| Compound | Space group | Method | Lowest q = 0 optical phonon frequency ν<sub>opt</sub> (minus sign if imaginary) [cm^-1] |
|---|---|---|---|
| HfInSb | P4/nmm | DFT (r2SCAN) | 55.92 |